According to r2SCAN, Sc2Co3Si (P6_3/mmc, #194) has a shear modulus (Hill average) of 87.22 GPa, a Young's modulus (Hill average) of 223.1 GPa, an elastic constant C11 of 311.2 GPa, an elastic constant C12 of 85.31 GPa, an elastic constant C13 of 107.7 GPa and an elastic constant C33 of 290.2 GPa. According to PET-OMAD-S (machine-learned potential), VWGe4 (C2/m, #12) has a shear modulus (Hill average) of 121.4 GPa, a Young's modulus (Hill average) of 291.4 GPa, a Poisson's ratio (Hill average) of 0.200, a longitudinal speed of sound in a polycrystal of 5.699 km/s, a transverse speed of sound in a polycrystal of 3.491 km/s and an elastic Debye temperature of 469.5 K. According to PET-OMat-S (machine-learned potential), Y2CoNiSe6 (R-3, #148) has a shear modulus (Hill average) of 25.18 GPa, a Young's modulus (Hill average) of 68.50 GPa, an elastic constant C11 of 148.5 GPa, an elastic constant C12 of 77.28 GPa, an elastic constant C13 of 63.35 GPa and an elastic constant C33 of 80.83 GPa. At the MACE-MPA-0 (machine-learned potential) level, CsGeSb (P6_3mc, #186) shows a shear modulus (Hill average) of 18.16 GPa, a Young's modulus (Hill average) of 46.14 GPa, an elastic constant C11 of 54.75 GPa, an elastic constant C12 of 19.51 GPa, an elastic constant C13 of 21.68 GPa and an elastic constant C33 of 67.67 GPa. At the PBEsol level, In3AlGa3SbAs6 (Cm) shows a shear modulus (Hill average) of 32.12 GPa, a Young's modulus (Hill average) of 81.64 GPa, a highest zone-centre vibration of the computed cell of 335.2 cm⁻¹, an energy of mixing from In3Ga4SbAs6 and In3Al4SbAs6 in the Cm structure of -0.349 meV/atom, a Poisson's ratio (Hill average) of 0.271 and a Vickers hardness (empirical estimate) of 4.850 GPa. At the MACE-MPA-0 (machine-learned potential) level, NiCu2Al4 (Cmmm, #65) shows a shear modulus (Hill average) of 63.86 GPa, a Young's modulus (Hill average) of 164.3 GPa, a Poisson's ratio (Hill average) of 0.286, a longitudinal speed of sound in a polycrystal of 6.535 km/s, a transverse speed of sound in a polycrystal of 3.578 km/s and an elastic Debye temperature of 493.2 K. At the PBEsol level, CdGaSbS (R3m, #160) shows a shear modulus (Hill average) of 24.78 GPa, a Young's modulus (Hill average) of 64.75 GPa, an elastic constant C11 of 95.48 GPa, an elastic constant C12 of 37.66 GPa, an elastic constant C13 of 32.73 GPa and an elastic constant C33 of 105.5 GPa. At the PET-OMat-S (machine-learned potential) level, Nb3ZrBi2P2 (P3m1, #156) shows a shear modulus (Hill average) of 50.33 GPa, a Young's modulus (Hill average) of 132.2 GPa, an elastic constant C11 of 164.6 GPa, an elastic constant C12 of 92.28 GPa, an elastic constant C13 of 93.33 GPa and an elastic constant C33 of 179.3 GPa.